At the BEEF-vdW level, BaCO3 (space group Imm2) shows a formation energy of -2.34 eV per atom. Experimentally, BaCO3 (witherite, Pnma) has a formation enthalpy of -291.3 kcal/mol, or -2.526 eV/atom (single crystal, 298 K).

At the PET-OMat-S (machine-learned potential) level, tetragonal MoMgZn2 (space group P4/mmm) shows a lowest optical phonon at the zone centre (negative if imaginary) of 98.33 cm⁻¹.

At the r2SCAN level, Au7Bi2 (space group R-3m) shows a calculated band gap of 0.00 eV.

At the r2SCAN level, monoclinic IrIn (space group C2/m) shows a reflectance (450 nm) of 48 %, a reflectance (550 nm) of 53 %, a reflectance (633 nm) of 55 % and a reflectance (650 nm) of 56 %.

According to PBEsol, a Zr-for-Hf substitution (Zr(Hf)) (6-fold site) in monoclinic Hf10VSnSb4 (space group C2) (1 of 20 replaced) has a density of states within about 0.4 eV of the Fermi level of 0.806 states/eV per atom.

At the r2SCAN+rVV10 shifted to the HSE06 gap level, trigonal Li2PdI6 (space group P-31m) shows a calculated onset above band gap of 0.15 eV, an onset of direct absorption at 10 per μm of 1.39 eV, a direct absorption at 589 nm of 43 per μm and an efficiency of an ideal solar cell 0.5 μm thick by direct absorption of 28.9 %.

According to r2SCAN+rVV10, rhombohedral Ra2BiI (space group R-3m) has a formation energy of -1.47 eV per atom.

According to r2SCAN+rVV10, SrCa2Te3 (space group P-3m1) has a volume of 33.6 Å³ per atom.